Simulation summary

Compound	Space group	System	Method	Remark	Result
arsenopyrite-type RhSb2	-	positive charge carriers (holes)	r2SCAN+SOC	The undoped crystal's own electrons and holes change the coefficient by 10 μV/K or more up to 10¹⁹ per cm³ at 300 K, up to 10²⁰ at 600 K and up to 10²⁰ at 900 K, and the second set's often at heavier doping and lower temperature too. Those values, of which some even have their sign reversed, hang on the gap, and on giving electrons and holes the same relaxation time. HSE06 gives these bands a gap of 0.14 eV	highest power factor over relaxation time (300 K) 13 ×10¹⁰ W/(m K² s); highest power factor over relaxation time (600 K) 39 ×10¹⁰ W/(m K² s); highest power factor over relaxation time (900 K) 63 ×10¹⁰ W/(m K² s)
Zn3Ni3Ge	#166	-	r2SCAN meta-GGA	-	permittivity at 633 nm (ε1) -6.9; permittivity at 633 nm (ε2) 12
Fe2Cs3Br9	#194	-	r2SCAN+U+rVV10	-	energy above hull 0.0 meV/atom; density 4.47 g/cm³
GaAsO4	#20	for T = 300 K	r2SCAN meta-GGA	-	frequency below which heat is carried (50%) 47 cm-1; frequency below which heat is carried (90%) 129 cm-1
C12H12Dy2N2O16	P-1	-	r2SCAN+rVV10	-	electrons per atom (filled shells, C 2p) 2.2; band centre from the valence band top (filled shells, C 2p) -5.59 eV; electrons per atom (filled shells, O 2p) 4.7; band centre from the valence band top (filled shells, O 2p) -3.25 eV
BiYRb2Se4	#10	for T = 600 K	r2SCAN+rVV10	-	frequency below which heat is carried (50%) 38 cm-1; frequency below which heat is carried (90%) 100 cm-1
GaEu3O6	#36	-	r2SCAN meta-GGA	-	electrons per atom (filled shells, Eu 5d) 1.1; band centre from the valence band top (filled shells, Eu 5d) -2.95 eV; electrons per atom (filled shells, Eu 4f) 6.2; band centre from the valence band top (filled shells, Eu 4f) -1.07 eV; electrons per atom (filled shells, Ga 4s) 0.5; band centre from the valence band top (filled shells, Ga 4s) -5.76 eV
MgPb2N6C6O6	#148	fixed Ba2MgN6C6O6 cell	GGA-PBEsol	-	lowest optical phonon at the zone centre (negative if imaginary) 38.82 cm⁻¹
BeIn2S4	I-42m	-	r2SCAN meta-GGA	-	highest phonon frequency 560 cm-1; highest longitudinal phonon frequency at gamma 560 cm-1; mean phonon frequency 249 cm-1; Debye temperature of the mean phonon frequency 478 K; widest phonon gap 92 cm-1; zero point energy 46.4 meV/atom
AlIrRuFe	#216	-	r2SCAN meta-GGA	metallic, and in good metals electrons carry most of the heat	bulk over shear modulus 1.82; longitudinal sound speed 6.02 km/s; transverse sound speed 3.39 km/s; mean sound speed 3.77 km/s; Debye temperature 474 K; minimum lattice thermal conductivity 1.3 W/(m K)
Cu2Cd0.6Zn0.4GeTe4	#121	statistically disordered mixed crystal	r2SCAN+rVV10	-	mixing energy 1.1 meV/atom; interaction parameter 0.038 eV per shared site; density 6.04 g/cm³; volume above Vegard's law 0.0 %
Nb6Si5	Ibam	(121) surface	r2SCAN meta-GGA	-	work function 4.01 eV
cubic gallium nitride (100)/orthorhombic bismuth trifluoride (010) heterostructure	-	-	r2SCAN+rVV10 with HSE06 band edges	-	valence offset (film less substrate) 1.42 eV
monoclinic Ni3Sn4(100)/tetragonal iron palladium (001) interface	-	-	r2SCAN+rVV10	-	work of separation 3.24 J/m²; shortest distance across 2.32 Å; contact potential 0.00 eV
Ir3CsO6	#194	nonmagnetic calculation	r2SCAN meta-GGA	-	formation energy -0.73 eV per atom
β-BiKP2Se6	-	-	r2SCAN and r2SCAN+rVV10	-	electronic permittivity 7.42; ionic permittivity 12.9; refractive index 2.72; birefringence 0.252; reflectance below the gap 0.214; electronic polarisability 43.9 Å³ per formula unit